DFT results

With r²SCAN+rVV10, we obtain for Y6SnSe5 (space group C2/m) a L* of 59, a redness (a*) of -4, a b* of -6 and a C* (CIELAB color) of 7.
Calculations on HInS (space group No. 6) with rev-vdW-DF2 yield a ΔEf of -0.39 eV per atom.
With r²SCAN + spin-orbit coupling, we obtain for holes in Cu2InAlSe3S (space group P1) (remark: The undoped crystal's own electrons and holes change the coefficient by 10 μV/K or more up to 10¹⁹ per cm³ at 900 K, and the second set's often at heavier doping and lower temperature too. Those values hang on the gap, and on giving electrons and holes the same relaxation time. r2SCAN usually makes a gap too narrow. HSE06 gives these bands a gap of 1.55 eV) a maximum S²σ/τ at 300 K of 17 ×10¹⁰ W/(m K² s), a maximum S²σ/τ at 600 K of 43 ×10¹⁰ W/(m K² s) and a maximum S²σ/τ at 900 K of 59 ×10¹⁰ W/(m K² s).
Calculations on Cs2Na2O4Th (space group No. 12) with r²SCAN shifted to the HSE06 gap yield an absorption threshold for vertical transitions at α = 1 μm⁻¹ of 4.06 eV, a calculated energy difference ΔE (absorption onset minus band gap) of 0.44 eV, an absorption threshold for vertical transitions at α = 10 μm⁻¹ of 4.84 eV, a direct absorption coefficient at 589 nm of 0.00 per μm and an ideal solar cell efficiency η (thickness L = 0.5 μm, direct absorption) of 0.2 %.
Calculations on Cl14FeHg (space group No. 5) with r²SCAN+rVV10 yield a density-of-states mass of conduction electrons of 7.0 mₑ, a Nc at 300 K of 4.6e+20 cm^-3, an energy separation to the next conduction band of the same spin of 0.91 eV, a mh* of 3.4 mₑ, a mh* (DOS) of 4.2 mₑ and a Nv at 300 K of 2.1e+20 cm^-3.
Calculations on BCo6Ni2 (space group No. 123) (double counting: fixed, bands: pbesol, kelvin: 600) with PBEsol+DMFT at 600 K with a fixed double counting yield a magnetic-ion contribution to the states at the poorer edge of the DMFT gap (0 if there is no gap or a wide band sets it) of 0.00 % and a site-averaged persistent magnetic moment μ_Co in DMFT of 0.96 Bohr magnetons.
With r²SCAN+rVV10, we obtain for BTe (space group No. 166) a Pugh's ratio B/G of 1.22, a longitudinal elastic wave velocity (vl) of 3.94 km s⁻¹, a shear wave velocity of 2.46 km s⁻¹, an average elastic wave velocity vm of 2.71 km s⁻¹, a Debye characteristic temperature of 294 K and a minimum lattice thermal conductivity of 0.65 W/mK.
Calculations on FO3TiY (space group No. 12) with DFT (r2SCAN) yield a K0 of 93 GPa.
Calculations on AlGe7Ti4 (space group No. 119) with DFT (r2SCAN) yield a mean interband ε″ (800–2500 nm) of 35.
Calculations on K3Na2In4I9 (space group Immm) with r²SCAN+rVV10 yield a K0 of 17 GPa.
With DFT (r2SCAN), we obtain for Ho3LaS6 (space group No. 11) a second-order elastic constant C44 of 40.0 GPa, a second-order elastic constant C55 of 36.6 GPa, a second-order elastic constant C66 of 27.8 GPa, a second-order elastic constant C15 of 0.0 GPa, a second-order elastic constant C25 of -0.8 GPa and a second-order elastic constant C35 of -10.4 GPa.
Calculations on Ca2InNi2 (space group No. 71) with DFT (r2SCAN) yield a second-order elastic constant C44 of 22.8 GPa, a second-order elastic constant C55 of 30.0 GPa and a second-order elastic constant C66 of 34.2 GPa.
With r²SCAN + spin-orbit coupling, we obtain for Li3O4Sb (space group No. 13) a SOC-induced valence-band spin splitting of 0.00 meV, a valence-band spin-splitting coefficient α of 0.00 eV Å, a spin splitting ΔCB of 0.00 meV and a linear spin-splitting coefficient of the conduction band of 0.00 eV Å.
Calculations on Ni2TaGa (space group Fm-3m) with DFT (r2SCAN) yield a per-axis rms displacement of Ni atoms from equilibrium at 298 K of 0.107 Å, a per-axis rms displacement of Ta atoms from equilibrium at 298 K of 0.072 Å and a per-axis rms displacement of Ga atoms from equilibrium at 298 K of 0.079 Å.
Calculations on Cu2OTi4 (space group No. 227) with DFT (r2SCAN) yield an imaginary part of the interband dielectric function at 3 eV of 17 and an imaginary part of the interband dielectric function at 5 eV of 8.2.
Calculations on BiZr2 (space group No. 63) with DFT (r2SCAN) yield a ρ × λ (worst axis) of 21.5 ×10⁻¹⁶ Ω m² and a transport spin polarization Pt of 22 %.
With r²SCAN+rVV10, we obtain for La6MnTe2 (space group No. 189) a Vzz(Mn) of 2.71 ×10²¹ V/m², a quadrupole asymmetry parameter for manganese of 0.00, an absolute value of eQV_zz/h at the manganese nucleus of 21.6 MHz, a highest NQR transition frequency for Mn of 6.48 MHz, a Vzz(Te) of -2.41 ×10²¹ V/m² and a quadrupole asymmetry parameter for tellurium of 0.00.
Calculations on F6NaTl3 (space group No. 225) with r²SCAN + spin-orbit coupling yield a SOC-induced valence-band spin splitting of 0.00 meV, a valence-band spin-splitting coefficient α of 0.00 eV Å, a spin splitting ΔCB of 0.00 meV and a linear spin-splitting coefficient of the conduction band of 0.00 eV Å.
Calculations on Na3TiCl7 (space group Cm) with r²SCAN+rVV10 shifted to the HSE06 gap yield a principal index of refraction at λ = 589 nm with vibration direction 23° from c of 1.91, a refractive index for 589 nm light polarised parallel to the b-axis of 1.97 and a refractive index at 589 nm for light polarized at 39° to a of 2.08.
Calculations on rock-salt MgSe with DFT (r2SCAN) yield an average linear thermal expansion coefficient at 100 K of 11.2 ppm/°C, an average linear thermal expansion coefficient at 200 K of 16.1 ppm/°C, an average linear thermal expansion coefficient at 300 K of 17.4 ppm/°C, an average linear thermal expansion coefficient at 400 K of 17.8 ppm/°C, an average linear thermal expansion coefficient at 500 K of 18.0 ppm/°C and an average linear thermal expansion coefficient at 700 K of 18.2 ppm/°C.
With HISS, we obtain for Ba2CaO6Ru(110) (space group No. 225) (5.9 Å thin film) (remark: not the ground state; doubtful: this k-mesh is coarse for a metal) a surface electron affinity of 3.32 eV.
With r²SCAN with HSE06 band edges, we obtain for interstitial hydrogen in stannite Cu2HgS4Sn (in the growth limit that most favours this defect) a formation energy E_f of the defect with charge +1 for a Fermi level at the top of the valence band of 0.80 eV, a formation energy E_f of the defect with charge 0 for a Fermi level at the top of the valence band of 1.49 eV and a formation energy E_f of the defect with charge -1 for a Fermi level at the top of the valence band of 2.85 eV.
With DFT (r2SCAN), we obtain for As4CdGa4S (space group No. 160) a static dielectric constant ε0 of 12.9.
Calculations on BaGa2GeS6 (space group No. 1) with DFT (r2SCAN) yield a ΔEf of -1.11 eV per atom.